First-principles data

Q: What does EAM (force field) give for Au2Ag in Immm?
A: The unit cell volume is 100.7 Å³ and the number of atoms in the cell is 6.

Task: estimate the DFT-PBEsol result for NbMo in No. 12.
Answer: unit cell volume (12 atoms) 195.9 Å³